{"formula": "Mg₃Zr₄", "sg": "I4/mmm", "xc": "r²SCAN", "Mg–Mg nearest-neighbor distance [Å]": 3.08, "Zr–Zr nearest-neighbor distance [Å]": 3.08}
{"formula": "SrPt₂S₃", "sg": "P4₁2₁2", "xc": "r²SCAN", "nearest-neighbour bond length d(Pt–S) [Å]": 2.27, "nearest-neighbour bond length d(Sr–S) [Å]": 3.08}
{"formula": "La₂Co₂O₃Se₂", "sg": "I4/mmm", "xc": "r²SCAN", "nearest-neighbour bond length d(Co–O) [Å]": 2.03, "nearest-neighbour bond length d(La–O) [Å]": 2.38, "nearest-neighbour bond length d(Co–Se) [Å]": 2.67}
{"formula": "Ba₂Au₅Ga₃", "sg": "Ibam", "xc": "r²SCAN", "nearest-neighbour bond length d(Au–Ga) [Å]": 2.60, "nearest-neighbour bond length d(Ba–Au) [Å]": 3.41}
{"formula": "NdGdCu2O2S2", "sg": "P4mm", "xc": "r²SCAN", "nearest-neighbour bond length d(Gd–O) [Å]": 2.26, "nearest-neighbour bond length d(Nd–O) [Å]": 2.32, "nearest-neighbour bond length d(Cu–S) [Å]": 2.38}
{"formula": "Ba₂AlF₇", "sg": "C2/c", "xc": "r²SCAN", "nearest-neighbour bond length d(Al–F) [Å]": 1.72, "nearest-neighbour bond length d(Ba–F) [Å]": 2.66}
{"formula": "C₈H₆Cl₄CuN₄", "sg": "P2₁/c", "xc": "r2SCAN+rVV10", "nearest-neighbour bond length d(C–H) [Å]": 1.08, "nearest-neighbour bond length d(C–N) [Å]": 1.32, "nearest-neighbour bond length d(C–Cl) [Å]": 1.73, "nearest-neighbour bond length d(Cu–N) [Å]": 2.02, "nearest-neighbour bond length d(Cu–Cl) [Å]": 2.27}
{"formula": "Zr₄CoSi", "sg": "I422", "xc": "r²SCAN", "nearest-neighbour bond length d(Co–Si) [Å]": 2.71, "nearest-neighbour bond length d(Zr–Co) [Å]": 2.78}
{"formula": "Cu₂ZnSnSe₃S", "sg": "P1", "xc": "r²SCAN", "nearest-neighbour bond length d(Cu–S) [Å]": 2.27, "nearest-neighbour bond length d(Zn–S) [Å]": 2.35, "nearest-neighbour bond length d(Cu–Se) [Å]": 2.42, "nearest-neighbour bond length d(Sn–S) [Å]": 2.48}
{"formula": "NaLiSiF₆", "sg": "P312", "xc": "r²SCAN", "nearest-neighbour bond length d(Si–F) [Å]": 1.70, "nearest-neighbour bond length d(Li–F) [Å]": 1.99, "nearest-neighbour bond length d(Na–F) [Å]": 2.31}
{"formula": "Li₃CmSb₂", "sg": "P-3m1", "xc": "r²SCAN", "nearest-neighbour bond length d(Li–Sb) [Å]": 2.74, "Li–Li nearest-neighbor distance [Å]": 2.84, "shortest Cm–Sb bond length [Å]": 3.21}
{"formula": "C9H24Ga2N2", "sg": "P2/c", "xc": "r2SCAN+rVV10", "nearest-neighbour bond length d(H–C) [Å]": 1.09, "nearest-neighbour bond length d(N–C) [Å]": 1.47, "nearest-neighbour bond length d(Ga–C) [Å]": 1.97}
{"formula": "UWB₄", "sg": "Cmmm", "xc": "r²SCAN", "B–B nearest-neighbor distance [Å]": 1.76, "nearest-neighbour bond length d(W–B) [Å]": 2.35, "nearest-neighbour bond length d(U–B) [Å]": 2.67}
{"formula": "Ba₅GaAt₅", "sg": "C2/m", "xc": "r2SCAN+rVV10", "nearest-neighbour bond length d(Ba–Ga) [Å]": 3.24, "nearest-neighbour bond length d(Ba–At) [Å]": 3.57}
{"formula": "NaCuUS₃", "sg": "Cmcm", "xc": "r²SCAN", "nearest-neighbour bond length d(Cu–S) [Å]": 2.28, "nearest-neighbour bond length d(U–S) [Å]": 2.72, "nearest-neighbour bond length d(Na–S) [Å]": 2.97}
{"formula": "RhGe₂Te₂Se₂", "sg": "C2/m", "xc": "r2SCAN+rVV10", "nearest-neighbour bond length d(Rh–Ge) [Å]": 2.45, "nearest-neighbour bond length d(Ge–Se) [Å]": 2.47, "nearest-neighbour bond length d(Rh–Te) [Å]": 2.63}
{"formula": "C11H7NO2", "sg": "P-1", "xc": "r2SCAN+rVV10", "nearest-neighbour bond length d(C–H) [Å]": 1.07, "C–C nearest-neighbor distance [Å]": 1.20, "nearest-neighbour bond length d(C–O) [Å]": 1.21, "nearest-neighbour bond length d(C–N) [Å]": 1.37}
{"formula": "Sc₄RuGa", "sg": "P4/mmm", "xc": "r²SCAN", "nearest-neighbour bond length d(Sc–Ru) [Å]": 2.76, "nearest-neighbour bond length d(Sc–Ga) [Å]": 2.91}
{"formula": "La₂IrPdP₂", "sg": "P-6m2", "xc": "r²SCAN", "nearest-neighbour bond length d(Ir–P) [Å]": 2.41, "nearest-neighbour bond length d(Pd–P) [Å]": 2.41, "nearest-neighbour bond length d(La–Ir) [Å]": 3.16}
{"formula": "CoPdSn₄", "sg": "R-3m", "xc": "r²SCAN", "nearest-neighbour bond length d(Co–Sn) [Å]": 2.63, "nearest-neighbour bond length d(Pd–Sn) [Å]": 2.77}
{"formula": "Cs₂Sc₂PaTe₆", "sg": "C2/m", "xc": "r2SCAN+rVV10", "nearest-neighbour bond length d(Sc–Te) [Å]": 2.95, "nearest-neighbour bond length d(Pa–Te) [Å]": 3.07, "nearest-neighbour bond length d(Cs–Te) [Å]": 3.76}
{"formula": "NiPd₂Te₆", "sg": "C2/m", "xc": "r2SCAN+rVV10", "nearest-neighbour bond length d(Ni–Te) [Å]": 2.57, "nearest-neighbour bond length d(Pd–Te) [Å]": 2.69}
{"formula": "Co₃Bi₂Se₂", "sg": "C2/m", "xc": "r2SCAN+rVV10", "nearest-neighbour bond length d(Co–Se) [Å]": 2.28, "nearest-neighbour bond length d(Co–Bi) [Å]": 2.57}
{"formula": "SrSi₆", "sg": "Cmcm", "xc": "r²SCAN", "Si–Si nearest-neighbor distance [Å]": 2.38, "nearest-neighbour bond length d(Sr–Si) [Å]": 3.16}